Simulation summary

Task: estimate the MACE-MPA-0 (machine-learned potential) result for trigonal Sc2InN3 (space group #164).
Answer: volume of the unit cell 72.03 Å³ and number of atoms in the cell 6